1. monoclinic Mg₆Sb₃As [Cm]: PET-OMAD-S (machine-learned potential) unit cell volume 490.7 Å³, number of formula units Z 2, volume per atom 24.53 Å³
2. NbAs [P-6m2]: DFT (r2SCAN) unit cell volume (Z = 1) 35.20 Å³, volume per atom 17.60 Å³
3. CsCl-type RuSc: DFT (PBEsol) unit cell volume (2 atoms) 31.76 Å³
4. MoAs [P-6m2]: PET-OMAD-S (machine-learned potential) unit cell volume 31.47 Å³, number of formula units Z 1